{"formula": "Mn-Rh-Zn compound MnRh2Zn6", "sg": "C2/m", "xc": "DFT-r2SCAN", "cell volume V (Z = 2) [Å³]": 247.5}
{"formula": "Ca2BiCrO6 (calcium bismuth chromium oxide)", "sg": "P21/m", "xc": "r2SCAN+U", "unit-cell volume [Å³]": 244.8, "number of atoms in the cell": 20}
{"formula": "In4P3As", "sg": "P3m1", "xc": "rev-vdW-DF2", "cell volume V (8 atoms) [Å³]": 217.7, "volume per atom [Å³]": 27.22}
{"formula": "Zr2MnTi3Nb3Au3", "sg": "Cmm2", "xc": "DFT-PBEsol", "cell volume V (Z = 2) [Å³]": 411.9}
{"formula": "Hf4Zr2TiN8 (hafnium zirconium titanium nitride)", "sg": "I4/mmm", "xc": "DFT-r2SCAN", "volume of the conventional unit cell [Å³]": 360.0, "number of formula units Z": 2}
{"formula": "K2AgMnF6", "sg": "Fm-3m", "xc": "DFT-PBEsol", "cell volume V (Z = 4) [Å³]": 611.8}
{"formula": "Cu3AmTe3 (copper americium telluride)", "sg": "R-3", "xc": "DFT-r2SCAN", "unit cell volume (hexagonal axes, Z = 6) [Å³]": 1038}
{"formula": "Nb-W compound NbW4", "sg": "I4/m", "xc": "HISS", "unit-cell volume [Å³]": 160.6, "number of formula units Z": 2}
{"formula": "Ti7C4Bi3", "sg": "Immm", "xc": "r2SCAN+rVV10", "unit cell volume (Z = 4) [Å³]": 902.7}
{"formula": "trippkeite (CuAs2O4)", "xc": "B3LYP", "conventional cell volume (28 atoms) [Å³]": 476.6, "volume per atom [Å³]": 17.02}
{"formula": "Cd3HgTe4 (cadmium mercury telluride)", "sg": "Pmm2", "xc": "Stillinger-Weber (force field)", "cell volume [Å³]": 271.3, "number of formula units Z": 1, "volume per atom [Å³]": 33.91}
{"formula": "InAl3PAs3", "sg": "Pmm2", "xc": "SCAN", "volume of the unit cell [Å³]": 187.1, "number of formula units Z": 1}
{"formula": "Sc2TlO4F", "sg": "C2/m", "xc": "DFT-r2SCAN", "unit cell volume (Z = 2) [Å³]": 183.1}
{"formula": "Na2ZnGeS4", "sg": "Pc", "xc": "DFT-r2SCAN", "cell volume V [Å³]": 369.1, "number of atoms in the cell": 16}
{"formula": "Pb26BeS27", "sg": "Imm2", "xc": "r2SCAN+rVV10", "cell volume [Å³]": 2809, "number of atoms in the cell": 108}
{"formula": "RbCrF4 (rubidium chromium fluoride)", "sg": "P4/mbm", "xc": "r2SCAN+U", "unit-cell volume [Å³]": 178.7, "number of atoms in the cell": 12}
{"formula": "Ti-Cr compound TiCr2", "sg": "R-3m", "xc": "DFT-r2SCAN", "unit-cell volume (hexagonal axes) [Å³]": 715.0, "number of atoms in the cell": 54, "volume per atom [Å³]": 13.24}
{"formula": "KGeF3", "sg": "P21/m", "xc": "DFT-r2SCAN", "cell volume V [Å³]": 184.0, "number of formula units Z": 2, "volume per atom [Å³]": 18.40}
{"formula": "Zr8W", "sg": "I4/mmm", "xc": "MACE-MPA-0 (machine-learned potential)", "volume of the unit cell [Å³]": 407.0, "number of atoms in the cell": 18, "volume per atom [Å³]": 22.61}
{"formula": "CsRbK2ZnSb2", "sg": "R3m", "xc": "PBEsol+U", "volume of the unit cell (hexagonal axes) [Å³]": 956.8, "number of formula units Z": 3}
{"formula": "Na2MoO4 (sodium molybdenum oxide)", "sg": "Fd-3m", "xc": "DFT-r2SCAN", "volume of the conventional unit cell [Å³]": 745.5, "number of atoms in the cell": 56}
{"formula": "BaPd2Ge (barium palladium germanide)", "sg": "Pmmn", "xc": "r2SCAN+rVV10", "volume of the conventional unit cell (Z = 2) [Å³]": 185.3}
{"formula": "Ca2MgSi2 (calcium magnesium silicide)", "sg": "P4/mbm", "xc": "DFT-r2SCAN", "volume of the unit cell [Å³]": 234.9, "number of formula units Z": 2}
{"formula": "BaNi2P2 (barium nickel phosphide)", "sg": "I4/mmm", "xc": "DFT-r2SCAN", "volume of the unit cell (10 atoms) [Å³]": 183.5, "volume per atom [Å³]": 18.35}